When D022 NbAl₃ is calculated with PBEsol, the unit cell volume is 125.5 Å³, the number of formula units Z is 2 and the volume per atom is 15.68 Å³.
We ran PBEsol on Y₂Cu₂Ga in C2/c and found that its unit cell volume (20 atoms) is 379.6 Å³.
When SrPt₂Ge in P6₃/mmc is calculated with MACE-MPA-0 (machine-learned potential), the unit cell volume is 177.7 Å³, the number of atoms in the cell is 8 and the volume per atom is 22.21 Å³.
We ran LDA on Ta2GaC in R-3m and found that its unit cell volume (hexagonal axes, Z = 3) is 166.4 Å³ and its volume per atom is 13.86 Å³.
When Al₂HfN in Immm is calculated with PET-OMat-S (machine-learned potential), the unit cell volume is 114.3 Å³ and the number of formula units Z is 2.
When Ba2CaHf3O9 in Amm2 is calculated with SevenNet-l3i5 (machine-learned potential), the unit cell volume is 436.4 Å³ and the number of atoms in the cell is 30.
We ran r2SCAN+U on Cs₂KMnF₆ in Fm-3m and found that its volume of the conventional unit cell (40 atoms) is 739.2 Å³.
When Al3Cr5O12 in R3 is calculated with r2SCAN+U, the volume of the conventional unit cell (hexagonal axes) is 555.6 Å³, the number of formula units Z is 3 and the volume per atom is 9.260 Å³.
When ZrGeTe₄ in Cmc2₁ is calculated with r2SCAN+D4, the conventional cell volume is 729.1 Å³, the number of formula units Z is 4 and the volume per atom is 30.38 Å³.
We ran r2SCAN on BaCd₂ in Imma and found that its cell volume V is 381.5 Å³ and its number of atoms in the cell is 12.
When FeCoRhZn in F-43m is calculated with r2SCAN, the unit cell volume (16 atoms) is 199.0 Å³.
We ran r2SCAN+rVV10 on PbF₃ in Fm-3m and found that its cell volume (Z = 4) is 185.3 Å³.
When MgS in P63mc is calculated with SevenNet-l3i5 (machine-learned potential), the unit-cell volume (Z = 4) is 185.1 Å³.
When AuZn in P2/m is calculated with r2SCAN, the volume of the unit cell is 93.66 Å³, the number of atoms in the cell is 6 and the volume per atom is 15.61 Å³.
We ran HSE06 on ZnZr₂Sn in I4/mmm and found that its unit cell volume (Z = 2) is 161.6 Å³.
When Al₄SnSb₂Te in I-42m is calculated with r2SCAN+rVV10, the cell volume (16 atoms) is 473.3 Å³.
When Zr₄Sc₂C₃ in C2/m is calculated with LDA, the volume of the unit cell is 295.7 Å³ and the number of atoms in the cell is 18.
When C4H8N3O4As in P1 is calculated with r2SCAN+D3(BJ), the cell volume V is 192.0 Å³, the number of formula units Z is 1 and the volume per atom is 9.601 Å³.
When UPtIn in P-62m is calculated with SevenNet-l3i5 (machine-learned potential), the unit-cell volume is 197.7 Å³, the number of atoms in the cell is 9 and the volume per atom is 21.97 Å³.
We ran AM05 on CsRbLi₂Se₂ in P4mm and found that its volume of the conventional unit cell is 168.1 Å³ and its number of atoms in the cell is 6.
We ran PBE0 on Be₃Al₂Si₆O₁₈ beryl and found that its unit cell volume (Z = 2) is 676.3 Å³.
When Cd₂ZnTe₂Se in Cmc2₁ is calculated with HSE06+D3, the cell volume (Z = 4) is 703.2 Å³ and the volume per atom is 29.30 Å³.
We ran MS0 on Ga₂Al in C2/m and found that its volume of the unit cell is 103.5 Å³ and its number of atoms in the cell is 6.
We ran MACE-MPA-0 (machine-learned potential) on rhombohedral perovskite BiAlO₃ and found that its conventional cell volume (hexagonal axes) is 348.5 Å³ and its number of atoms in the cell is 30.